Task: estimate the DFT-r2SCAN result for Al3CoZr2 in No. 166.
Answer: unit-cell volume (hexagonal axes) 300.6 Å³ and number of formula units Z 3

Q: What does PET-OMat-S (machine-learned potential) give for NiB (nickel monoboride) in No. 12?
A: The unit cell volume (Z = 4) is 70.94 Å³ and the volume per atom is 8.867 Å³.

Task: estimate the DFT-r2SCAN result for Au3Cu2 in Immm.
Answer: cell volume (Z = 2) 151.7 Å³ and volume per atom 15.17 Å³

Q: What does TPSS give for NbNiCuAl in F-43m?
A: The unit cell volume (16 atoms) is 216.4 Å³ and the volume per atom is 13.53 Å³.

Q: What does DFT-r2SCAN give for Pt3BaP in No. 129?
A: The conventional cell volume is 194.9 Å³ and the number of atoms in the cell is 10.

Task: estimate the DFT-r2SCAN result for CaSiF6 (calcium hexafluorosilicate) in No. 176.
Answer: cell volume 207.7 Å³ and number of formula units Z 2

Q: What does DFT-r2SCAN give for TiGe3N5 in P3m1?
A: The cell volume is 218.5 Å³, the number of formula units Z is 2 and the volume per atom is 12.14 Å³.

Task: estimate the DFT-PBEsol result for NiBa4P in No. 10.
Answer: volume of the unit cell 265.3 Å³, number of formula units Z 1 and volume per atom 44.21 Å³

Task: estimate the TPSS result for Y2Ir2Co in Immm.
Answer: conventional cell volume (Z = 2) 193.1 Å³

Task: estimate the AM05 result for SnTiMg2 in No. 123.
Answer: unit-cell volume (Z = 1) 78.03 Å³

Task: estimate the PBE+D3(BJ) result for 1T-HfS2 in P-3m1.
Answer: volume of the conventional unit cell (Z = 1) 64.94 Å³

Task: estimate the DFT-PBE result for cubic SRO (remark: not the ground state).
Answer: cell volume V 62.67 Å³ and number of atoms in the cell 5

Task: estimate the WC result for FeSr2BaO5 in No. 71 (remark: doubtful).
Answer: conventional cell volume (18 atoms) 256.8 Å³

Task: estimate the DFT-PBE result for ZnMgTe2 in No. 156.
Answer: cell volume (4 atoms) 128.0 Å³

Q: What does DFT-PBE give for ScNbO4 (scandium niobate) in No. 115?
A: The unit-cell volume is 65.01 Å³ and the number of atoms in the cell is 6.

Q: What does DFT-r2SCAN give for CuAg in No. 129?
A: The unit cell volume (Z = 2) is 57.50 Å³ and the volume per atom is 14.37 Å³.